Crystal  Symmetry  Method  Result
intermetallic Ta3W5  R32  MS-B86bl  conventional cell volume (hexagonal axes, Z = 3) 401.1 Å³
cubic perovskite SrNbO3  Pm-3m  AM05  unit cell volume 65.01 Å³; number of formula units Z 1
BaScAgTe3 (barium scandium silver telluride)  Cmcm  SG4  unit cell volume (Z = 4) 696.2 Å³
CaZnO2 (calcium zinc oxide)  Pmmn  WC  cell volume V 92.38 Å³; number of formula units Z 2; volume per atom 11.55 Å³
intermetallic CaMg2Bi2  P-3m1  r2SCAN  unit cell volume (5 atoms) 150.2 Å³
Sc2NiVO6  R3  MACE-MPA-0 (machine-learned potential)  conventional cell volume (hexagonal axes, Z = 3) 332.7 Å³
WVO4 (tungsten vanadium oxide)  Pmn21  PBE  cell volume V (Z = 2) 129.5 Å³
Li2Au  Pnma  r2SCAN  volume of the conventional unit cell (12 atoms) 185.4 Å³
PrB6 (praseodymium boride)  Pm-3m  HSE06+D3  volume of the conventional unit cell 68.67 Å³; number of formula units Z 1; volume per atom 9.810 Å³
intermetallic CaLaPdCu  Pm  HISS  unit cell volume (4 atoms) 101.7 Å³
K3TaO8 (potassium tantalum oxide)  I-42m  PBEsol  unit cell volume 359.1 Å³; number of atoms in the cell 24
RbGaAsH  P3m1  optPBE-vdW  cell volume 94.78 Å³; number of formula units Z 1; volume per atom 23.70 Å³
intermetallic CaCu2  C2/m  r2SCAN  unit cell volume 230.5 Å³; number of formula units Z 4; volume per atom 19.21 Å³
Ti3Nb2N5 (titanium niobium nitride)  R-3m  LAK  volume of the unit cell (hexagonal axes, Z = 3) 308.3 Å³
Mg4As2Te  P63/mmc  r2SCAN  cell volume 317.2 Å³; number of atoms in the cell 14; volume per atom 22.66 Å³
NpIr2B2C  I4/mmm  r2SCAN  unit cell volume (Z = 2) 151.7 Å³
BaRu2P2 (barium ruthenium phosphide)  I4/mmm  r2SCAN+rVV10  unit cell volume 196.5 Å³; number of atoms in the cell 10; volume per atom 19.65 Å³
Pt2RhO6 (platinum rhodium oxide)  Pnnm  r2SCAN  conventional cell volume (18 atoms) 191.0 Å³
intermetallic Ca2Ir4Ga3Sn  P-4m2  r2SCAN  conventional cell volume 190.2 Å³; number of atoms in the cell 10
Sr2TiTaSe6  P4/mmm  SevenNet-l3i5 (machine-learned potential)  conventional cell volume (10 atoms) 262.6 Å³
intermetallic LaCu5  F-43m  PET-MAD-S 1.6 (machine-learned potential)  unit cell volume (24 atoms) 364.4 Å³
MgZnTe2 (magnesium zinc telluride)  P-4m2  r2SCAN  unit cell volume 124.4 Å³; number of formula units Z 1
intermetallic BaZn3Al2  P6/mmm  r2SCAN+rVV10  cell volume 120.5 Å³; number of atoms in the cell 6
Ga2SeTe2  C2/m  PBE+D3(BJ)  conventional cell volume (20 atoms) 521.5 Å³
Pt3Si (platinum silicide)  P4/mbm  r2SCAN  unit cell volume (8 atoms) 117.7 Å³
intermetallic MgScAg2  P4/mmm  PET-MAD-S 1.6 (machine-learned potential)  unit cell volume 77.25 Å³; number of atoms in the cell 4; volume per atom 19.31 Å³
Li6TaNb2O6 (lithium tantalum niobium oxide)  P-31m  SevenNet-0 (machine-learned potential)  volume of the unit cell (15 atoms) 139.5 Å³
intermetallic Sr5In3  I4/mcm  r2SCAN  conventional cell volume 1271 Å³; number of atoms in the cell 32; volume per atom 39.73 Å³
ordered Cd0.5Zn0.5F2  Cmmm  SevenNet-0 (machine-learned potential)  unit cell volume (12 atoms) 168.8 Å³
intermetallic Ac3Cu  Cmcm  r2SCAN  volume of the unit cell 586.2 Å³; number of atoms in the cell 16
B4 MgS  -  PET-OMAD-S (machine-learned potential)  conventional cell volume (Z = 2) 90.15 Å³
FeCuMn4O8  F-43m  MACE-MPA-0 (machine-learned potential)  cell volume (Z = 4) 634.5 Å³